Calculated properties

crystal, symmetry, functional, undoped Seebeck coefficient (600 K) [μV/K], undoped Seebeck coefficient (900 K) [μV/K]
BaGe2As2, P42mc, HSE06 with spin–orbit coupling, -13, -4